Calculated properties

Formula	Symmetry	System	Theory	Remark	Result
palladium monogermanide	F-43m, #216	-	hybrid DFT (HSE06)	-	ΔH_f -0.01 eV/atom
Pt5AlGe	P4/mmm	-	r2SCAN+SOC	-	V/N 15.5 Å3/atom
CsHgRhF6	P312, #149	-	DFT (r2SCAN)	-	E_hull 6 meV/atom; cohesive energy E_c 3.37 eV/atom; density ρ 4.93 g/cc; formation energy with SOC -2.048 eV/atom
MgPbTi2O6	Pmm2, #25	-	hybrid DFT (HSE06)	-	calculated electronic band gap 4.09 eV
Sc3InN2	P63/mmc	-	DFT (r2SCAN)	-	ε″ (interband, 3 eV) 6.0; ε″ (interband, 5 eV) 8.2
Pb9O4Br10	P4/n, #85	(100) surface plane, top layer Pb, then 2 Br, from the bulk band edges	hybrid DFT (HSE06)	-	surface electron affinity 2.80 eV
ZrSSe on PdSe2	-	-	r2SCAN+rVV10 with HSE06 band edges	this method failed a lab check: barrier for holes	valence band offset E_v(PdSe2) − E_v(ZrSSe) 0.262 eV
NiRuCuGe	F-43m, #216	-	DFT (r2SCAN)	-	ΔH_f -0.10 eV/atom
Rb2KCrH6	Fm-3m, #225	-	DFT (r2SCAN)	-	CBM effective mass 1.00 m₀
Ta4V3	P6/mmm, #191	-	hybrid DFT (HSE06)	-	calculated electronic band gap 0.00 eV
film of Fe2O3(10-11) (R-3c) on SrPo(100) (Fm-3m)	-	-	r2SCAN+rVV10	-	work of separation 0.83 J m-2; shortest nearest-neighbor distance across the interface 2.44 angstrom; interfacial dipole shift 0.90 eV
LiBa3Pu2O9	P1, #1	-	r2SCAN+U	-	max. atomic-sphere spin moment m_s 2.73 μB
Mg2Hg2SSe3	R3m	+0.75% uniaxial strain along [1-100]	hybrid DFT (HSE06)	-	V/N 27.0 Å3/atom
Y3IrPtAl2Sn2	Amm2	-	DFT (r2SCAN)	-	nearest-neighbour Ir–Al distance 2.59 angstrom; nearest-neighbour Y–Ir distance 2.68 angstrom; nearest-neighbour Pt–Al distance 2.74 angstrom; nearest-neighbour Pt–Sn distance 2.80 angstrom
MgMnAu2	Fm-3m	-	DFT (r2SCAN)	-	elastic constant C11 123 GPa; elastic constant C12 98.0 GPa; elastic constant C44 64.2 GPa
brownmillerite Sr2In2O5	-	ε_biax = -2.4% in the (100) plane	DFT (r2SCAN)	-	E(ε) − E(0) 9.498 meV/atom; average in-plane stress (σ_xx + σ_yy)/2 (tensile > 0) -4.117 GPa